Calculations on Sc2Se2S (Immm, No. 71) (calculated at 300 K) with r2SCAN meta-GGA yield a lattice thermal conductivity along the a axis within a single 100 nm grain of 7.3 W/(m K), a lattice thermal conductivity κL of an individual 100 nm crystallite along the b axis of 6.9 W/(m K) and a κL along c in a single 100 nm grain of 2.6 W/(m K).
With r2SCAN+rVV10, we obtain for NpHICl (R3m) a calculated lowest direct bandgap of 1.87 eV and a calculated band gap with SOC of 1.59 eV.
Calculations on PbVWO6 (C2) with r2SCAN+U yield an average volume per atom of 13.7 A^3/atom.
With MACE-MPA-0+D3(BJ) (machine-learned potential), we obtain for Mg3ZnGe2Si2O12 (P1, No. 1) an average volume per atom of 10.7 A^3/atom.
With GFN1-xTB (tight binding), we obtain for B4SbAsP2 (Pm, No. 6) (superlattice period 1 + 1) a longitudinal wave speed cL in a polycrystal of 8.023 km/s, a polycrystalline transverse sound velocity of 4.986 km/s and a θD from the mean sound velocity of 690.5 K.
Calculations on YPdPt6Al4 (I-4m2, No. 119) with the RPA on formation and cohesion (on r2SCAN's orbitals) yield a RPA atomization energy per atom of 5.57 eV per atom and a formation energy from exact exchange plus RPA correlation (EXX+RPA) of -1.05 eV per atom.
With r2SCAN with spin–orbit coupling, we obtain for holes in Cs3As2Cl9 (P-3m1, No. 164) a thermopower at 600 K for a doping level of 1e+18 cm⁻³ of 609 uV/K, a thermopower at 600 K for a doping level of 1e+19 cm⁻³ of 412 uV/K, a thermopower at 600 K for a doping level of 1e+20 cm⁻³ of 218 uV/K and a thermopower at 600 K for a doping level of 1e+21 cm⁻³ of 58 uV/K.
Calculations on Zr6Rh5Cu (Immm, No. 71) with r2SCAN meta-GGA yield a CIE L* of 72, an a* (CIELAB colour) of 11, a CIELAB yellow-blue coordinate b* of 12 and a C* (CIELAB color) of 16.
With r2SCAN+rVV10, we obtain for ZrSnSeS3 (Pmn21, No. 31) an E_exfol of 16.2 meV/Å^2, an E_exfol/atom of 65 meV per atom and a work function difference ΔΦ between the two faces of the monolayer of 0.06 eV.
Calculations on LaPtGe2Sn (I4mm) with HSE06 hybrid DFT yield a min. optical phonon freq. at Γ (imag. as negative) of 61.19 cm⁻¹.
Calculations on RbAg2TaBr8 (P-1, No. 2) with r2SCAN+rVV10 yield an E above hull of 81 meV per atom, an E_coh of 3.23 eV per atom, a crystal density of 4.86 g/cm³ and an E_form (SOC) of -0.950 eV per atom.
Calculations on Ti4GeSi7 (I212121) with r2SCAN meta-GGA yield an electron–phonon coupling constant λ of 0.30, a percentage of the electron-phonon coupling constant λ from the three lowest branches of 7 %, a superconducting Tc of 0.00 K, a Tc (anisotropic) of 0.00 K, an electronic specific heat coefficient γ including electron-phonon enhancement of 14 mJ/(K² mol of formula units) and a spin-summed Fermi-level DOS of 0.37 per eV per atom.